crystal, space group, theory, theoretical bandgap of the PV cell absorber [eV]
tetragonal CdBe4Te5, #119, "HSE06, with r²SCAN's spin-orbit correction", 2.23